Computed values

Compound; Symmetry; Theory; Remark; Result
scandium chromium iron carbide Sc2CrFeC4; P-6m2; DFT (r2SCAN); -; conventional cell volume (Z = 1) 83.44 Å³
Cs2BaCdHgS4; Cm; PET-OMAD-S (machine-learned potential); -; "conventional cell volume 558.2 Å³; number of atoms in the cell 18"
zinc gallium zirconium nitride ZnGa2ZrN4; I-4; SevenNet-0+D3(BJ) (machine-learned potential); -; "conventional cell volume 202.9 Å³; number of formula units Z 2"
W3TeS5; P31m; DFT (r2SCAN); -; conventional cell volume (Z = 2) 366.1 Å³
C18H26N2O14S2; P-1; r2SCAN+rVV10; -; "conventional cell volume 548.1 Å³; number of formula units Z 1; volume per atom 8.840 Å³"
ZrW3Al2C2; P3m1; PET-OMat-S (machine-learned potential); -; conventional cell volume (Z = 1) 114.2 Å³
Na3HO; R-3; rev-vdW-DF2; -; "conventional cell volume (hexagonal axes) 495.6 Å³; number of atoms in the cell 30; volume per atom 16.52 Å³"
Hf3Zr3GaBi2 intermetallic; P-62m; MACE-MPA-0 (machine-learned potential); -; "conventional cell volume (9 atoms) 200.9 Å³; volume per atom 22.32 Å³"
WSSe; P3m1; PET-MAD-S 1.6+D3(BJ) (machine-learned potential); -; "conventional cell volume (Z = 4) 231.5 Å³; volume per atom 19.29 Å³"
Mg2NbN3; C2/c; PET-MAD-S 1.6+D3(BJ) (machine-learned potential); -; "conventional cell volume 291.1 Å³; number of formula units Z 4"
In; R-3m; DFT (PBE); -; conventional cell volume (hexagonal axes, 3 atoms) 83.10 Å³
HP-clinoenstatite magnesium metasilicate; -; hybrid DFT (HSE06); -; "conventional cell volume 407.6 Å³; number of formula units Z 8; volume per atom 10.19 Å³"
W3Mo intermetallic; Ama2; DFT (r2SCAN); -; conventional cell volume (16 atoms) 257.1 Å³
Co4RuNi intermetallic; P-6m2; r2SCAN+rVV10; -; conventional cell volume (6 atoms) 67.18 Å³
sodium lithium phosphide NaLi2P; Fm-3m; PET-OMat-S (machine-learned potential); -; "conventional cell volume 243.4 Å³; number of atoms in the cell 16; volume per atom 15.21 Å³"
Sr2Pd2Au2Si3Ge; C2; DFT (PBEsol); -; conventional cell volume (20 atoms) 380.6 Å³
Hf2IrRhCo2Ga2; P-4m2; PET-OMat-S (machine-learned potential); -; "conventional cell volume (Z = 1) 119.3 Å³; volume per atom 14.92 Å³"
C4H11NO2Te; Pmn2_1; PET-OMAD-S+D3(BJ) (machine-learned potential); doubtful: it relaxed to a cell whose proportions differ from the given one's by over 8%; conventional cell volume (38 atoms) 353.0 Å³
Pt2Pb5 intermetallic; R-3m; hybrid DFT (HSE06); -; "conventional cell volume (hexagonal axes, 21 atoms) 561.3 Å³; volume per atom 26.73 Å³"
Y3Ir2PdIn2Sn; Amm2; DFT (r2SCAN); -; "conventional cell volume 383.0 Å³; number of atoms in the cell 18; volume per atom 21.28 Å³"
scandium magnesium oxide Sc6Mg2O; Fm-3m; DFT (r2SCAN); -; conventional cell volume (Z = 4) 752.8 Å³
BaZnAl3 intermetallic; I4mm; hybrid DFT (HSE06); -; "conventional cell volume 227.9 Å³; number of atoms in the cell 10"
TaIr3 intermetallic; R-3m; OFR2; -; "conventional cell volume (hexagonal axes) 530.1 Å³; number of atoms in the cell 36"
Ta4Mo intermetallic; R-3m; r2SCAN+rVV10; -; "conventional cell volume (hexagonal axes) 260.0 Å³; number of formula units Z 3"
Hf4TiS5Se5; P3m1; rVV10; -; "conventional cell volume 354.8 Å³; number of formula units Z 1"
NiSbAs; Pmn2_1; DFT (r2SCAN); -; "conventional cell volume (Z = 2) 111.6 Å³; volume per atom 18.60 Å³"
MnFePt3Ni3; P-4m2; SevenNet-l3i5 (machine-learned potential); -; "conventional cell volume 101.4 Å³; number of atoms in the cell 8"
Mg3ScAlSiO8; Cm; MACE-MPA-0+D3(BJ) (machine-learned potential); -; "conventional cell volume 292.4 Å³; number of formula units Z 2"
W4Se7S; Cm; PBE+D3(BJ); -; "conventional cell volume 469.6 Å³; number of formula units Z 2"
spinel CoCr2O4; Fd-3m; rVV10; -; "conventional cell volume 588.6 Å³; number of formula units Z 8"
WCo5Pd2 intermetallic; Fmmm; DFT (PBEsol); -; conventional cell volume (32 atoms) 383.6 Å³
Cs2Rb2Cd4Sb3As; I4mm; DFT (PBEsol); -; "conventional cell volume 798.9 Å³; number of formula units Z 2"